DFT results

compound, space group, case, method, result
AlB2-type MgB2, P6/mmm, +1.6% uniaxial strain along [0001], vdW-DF-cx, "density of electronic states g(E) within roughly 0.2 eV on either side of the Fermi level 0.239 states/eV per atom; mean Fermi velocity ⟨v_F⟩ 8.228 10⁵ m/s; energy relative to the unstrained structure 2.326 meV/atom; σ (uniaxial, tension positive) 4.257 GPa"
TiGa3, P4/mmm, -, DFT (LDA), density of electronic states g(E) within roughly 0.2 eV on either side of the Fermi level 0.659 states/eV per atom; mean Fermi velocity ⟨v_F⟩ 4.584 10⁵ m/s